Computed values

GaSe on ZrNBr by r2SCAN+rVV10 with HSE06 band edges => conduction band offset of GaSe with respect to ZrNBr 1.078 eV